DFT results

When rhombohedral Y₄NiRh₂ in #166 is calculated with r2SCAN, the number of 4d electrons per yttrium atom in filled states is 2.0, the mean energy of the filled yttrium 4d states measured from the Fermi level is -2.12 eV, the number of 3d electrons per nickel atom in filled states is 8.9, the mean energy of the filled nickel 3d states measured from the Fermi level is -1.76 eV, the number of 4d electrons per rhodium atom in filled states is 8.4 and the mean energy of the filled rhodium 4d states measured from the Fermi level is -2.62 eV.
When tetragonal MnAl₂Te₄ in #82 is calculated with r²SCAN+rVV10, the number of 3d electrons per manganese atom in filled states is 5.3, the centroid of the occupied Mn 3d PDOS (E_VBM = 0) is -3.01 eV, the number of 3p electrons per aluminum atom in filled states is 1.8, the number of 5s electrons per tellurium atom in filled states is 1.7, the centroid of the occupied Te 5s PDOS (E_VBM = 0) is -10.81 eV and the number of 5p electrons per tellurium atom in filled states is 4.5.
We ran r²SCAN+U+rVV10 on triclinic TlFe₂AuCl₈ in #2 and found that its number of 6s electrons per thallium atom in filled states is 2.0, its centroid of the occupied Tl 6s PDOS (E_VBM = 0) is -3.21 eV, its number of 6p electrons per thallium atom in filled states is 0.7, its number of 3d electrons per iron atom in filled states is 5.8, its centroid of the occupied Fe 3d PDOS (E_VBM = 0) is -5.73 eV and its number of 5d electrons per gold atom in filled states is 9.6.
We ran r2SCAN on tetragonal V₃CrCo₁₂ in #123 and found that its number of 3d electrons per vanadium atom in filled states is 3.9, its mean energy of the filled vanadium 3d states measured from the Fermi level is -2.85 eV, its number of 3d electrons per chromium atom in filled states is 5.0, its mean energy of the filled chromium 3d states measured from the Fermi level is -2.95 eV, its number of 3d electrons per cobalt atom in filled states is 7.8 and its mean energy of the filled cobalt 3d states measured from the Fermi level is -2.46 eV.
When Ge2ON2 in Cmc21 is calculated with r2SCAN, the number of 4s electrons per germanium atom in filled states is 0.8, the centroid of the occupied Ge 4s PDOS (E_VBM = 0) is -9.52 eV, the number of 4p electrons per germanium atom in filled states is 1.1, the centroid of the occupied Ge 4p PDOS (E_VBM = 0) is -4.29 eV, the number of 2p electrons per oxygen atom in filled states is 5.0 and the centroid of the occupied O 2p PDOS (E_VBM = 0) is -2.76 eV.
When rhombohedral ordered HfSb₀.₅As₀.₅ in #160 is calculated with r2SCAN, the number of 4s electrons per arsenic atom in filled states is 1.4, the mean energy of the filled arsenic 4s states measured from the Fermi level is -12.57 eV, the number of 4p electrons per arsenic atom in filled states is 3.7 and the mean energy of the filled arsenic 4p states measured from the Fermi level is -4.61 eV.
When Sc2Pt4AlGe in Amm2 is calculated with r2SCAN, the number of 3d electrons per scandium atom in filled states is 1.8, the mean energy of the filled scandium 3d states measured from the Fermi level is -2.56 eV, the number of 5d electrons per platinum atom in filled states is 9.0, the mean energy of the filled platinum 5d states measured from the Fermi level is -3.65 eV, the number of 3p electrons per aluminum atom in filled states is 2.3 and the mean energy of the filled aluminum 3p states measured from the Fermi level is -3.92 eV.
We ran r2SCAN on rhombohedral Sc₄RhZn₂In in #166 and found that its number of 5s electrons per indium atom in filled states is 1.3, its mean energy of the filled indium 5s states measured from the Fermi level is -6.13 eV, its number of 5p electrons per indium atom in filled states is 3.0 and its mean energy of the filled indium 5p states measured from the Fermi level is -2.42 eV.